Computed values

CoNiCu3 (#44)
functional: EAM (force field)
V/N: 11.5 Å³/atom

NbSi4C2Ge3 (#44)
functional: GFN1-xTB (tight binding)
V/N: 17.5 Å³/atom